DFT results

HSE12s predicts that Mg_{Ag} (site 1 of 2) in 4H-Ag (P6₃/mmc) (1 in every 48 substituted) has a DOS near EF (about ±0.4 eV) of 0.232 states/eV per atom.